{"formula": "scheelite-type CaWO4", "xc": "AMSET without the carriers' screening of phonons (r2SCAN's bands fitted to HSE06's, with spin-orbit coupling)", "POP share of the total electron scattering rate at 900 K (pure crystal) [%]": 99, "ratio of the maximum n-type power factor along the best axis to the worst-axis power factor at the same carrier concentration (AMSET, 900 K)": 1.7, "AMSET power factor at 900 K and optimal electron doping along the most favourable axis [μW/(cm K²)]": 1.4, "electrical conductivity at an electron concentration of 10¹⁹ cm⁻³ and 900 K (AMSET) [S/cm]": 0.00, "AMSET carrier mobility at an n-type doping level of 10¹⁹ cm⁻³ and T = 900 K [cm²/Vs]": 0.0}